Compound & Space group & Functional & Magnetic moment [μB per formula unit] \\
\hline
Al$_{7}$N$_{8}$Y & Cm, no. 8 & r2SCAN meta-GGA & 0.00 \\
AlB & P2/m, no. 10 & r2SCAN meta-GGA & 0.00 \\